Computed values

Task: estimate the r2SCAN meta-GGA result for Mg3RuZn8 (space group P3m1).
Answer: distance between nearest zinc atoms 2.44 angstrom, minimum magnesium–zinc bond distance d_min 2.77 angstrom and minimum ruthenium–zinc bond distance d_min 2.78 angstrom

Q: What does r2SCAN+U give for NiGaO3 (space group Ibca)?
A: The formation energy per atom is -1.5 eV atom⁻¹.